First-principles data

crystal & space group & method & result \\
\hline
rhombohedral ScWN3 & R3c, no. 161 & r2SCAN & volume of the unit cell (hexagonal axes) 346.5 Å³; number of formula units Z 6; volume per atom 11.55 Å³ \\
cubic RhTe & Fm-3m, no. 225 & r2SCAN & cell volume V (Z = 4) 161.8 Å³ \\
tetragonal Pb3S2Se & I4/mmm, no. 139 & TPSS & unit cell volume (12 atoms) 331.1 Å³; volume per atom 27.59 Å³ \\
AgAu3In4O8 & R-3m & HSE06 & unit-cell volume (hexagonal axes) 708.7 Å³; number of atoms in the cell 48 \\
rock salt ScAs & - & r2SCAN & cell volume 164.8 Å³; number of formula units Z 4 \\
monoclinic MgZnSeTe & Cc, no. 9 & PBEsol & unit-cell volume 435.4 Å³; number of formula units Z 4 \\
monoclinic In5P3Te3 & Cm, no. 8 & HSE06 & unit-cell volume 663.3 Å³; number of formula units Z 2 \\
NaLaSn2O6 & C2/m & PBE & unit-cell volume (20 atoms) 363.2 Å³; volume per atom 18.16 Å³ \\
MoPt2 & Immm & LDA & volume of the unit cell (6 atoms) 88.17 Å³ \\
AcRu2Si2 & I4/mmm & r2SCAN & cell volume V (10 atoms) 190.0 Å³ \\
TiVMn3 & P4/nmm & PBE & unit-cell volume 121.7 Å³; number of atoms in the cell 10 \\
tetragonal ZnAs2 & P4_12_12, no. 92 & r2SCAN & cell volume V (24 atoms) 559.7 Å³ \\
monoclinic MgZn2 & C2/m, no. 12 & PBE & cell volume (Z = 4) 202.9 Å³ \\
NiInGa4 & P21/m & r2SCAN & conventional cell volume 204.4 Å³; number of atoms in the cell 12; volume per atom 17.03 Å³ \\
trigonal Bi3GaAl2Mo2Se13 & P312, no. 149 & HSE06+D3 & conventional cell volume (42 atoms) 1023 Å³ \\
orthorhombic BAl2N3 & Immm, no. 71 & PET-MAD-S 1.6 (machine-learned potential) & unit cell volume (12 atoms) 88.73 Å³; volume per atom 7.394 Å³ \\
triclinic BaSrYWO6 & P-1, no. 2 & r2SCAN+U & cell volume V 290.0 Å³; number of formula units Z 2 \\
ThBi2 & P4/nmm & r2SCAN & cell volume (6 atoms) 193.5 Å³; volume per atom 32.25 Å³ \\
hexagonal Li6AsBi & P-6m2, no. 187 & PET-OMat-S (machine-learned potential) & conventional cell volume 149.1 Å³; number of formula units Z 1; volume per atom 18.64 Å³ \\
cubic Sc2IrNi & Fm-3m, no. 225 & MACE-MPA-0 (machine-learned potential) & cell volume V 263.9 Å³; number of atoms in the cell 16 \\
TiTa2AgZnSn2Ge & P4 & r2SCAN & unit cell volume 1491 Å³; number of formula units Z 10 \\
monoclinic CsRbO2Cl & Cm, no. 8 & PBEsol & unit cell volume (10 atoms) 284.3 Å³ \\
CaIn2Se4 & I422 & optB88-vdW & unit cell volume (14 atoms) 391.9 Å³ \\
triclinic CuCoP2O7 & P1, no. 1 & r2SCAN+U & unit cell volume (Z = 1) 120.6 Å³ \\
orthorhombic NiSi2 & Pnnm, no. 58 & LDA & cell volume (6 atoms) 77.70 Å³ \\
Y2Ni2Ga & Immm & r2SCAN+rVV10 & conventional cell volume 181.4 Å³; number of atoms in the cell 10 \\
rhombohedral Cd5S2SeTe2 & R3m, no. 160 & Stillinger-Weber (force field) & unit cell volume (hexagonal axes) 864.7 Å³; number of atoms in the cell 30 \\
MnP-type IrSi & Pnma & PBE & unit-cell volume (8 atoms) 115.9 Å³ \\
orthorhombic CsLuGaF7 & Amm2, no. 38 & r2SCAN & conventional cell volume 300.1 Å³; number of formula units Z 2 \\
tetragonal Li2MnPaSe4 & I-4m2, no. 119 & r2SCAN & volume of the conventional unit cell (16 atoms) 357.8 Å³; volume per atom 22.36 Å³ \\
tetragonal K3SeO4F & I4/mcm, no. 140 & PET-OMat-S (machine-learned potential) & conventional cell volume 650.1 Å³; number of formula units Z 4 \\
orthorhombic ordered Mg0.5Cd0.5Te & Pmn2_1, no. 31 & PBEsol & volume of the conventional unit cell (8 atoms) 270.3 Å³ \\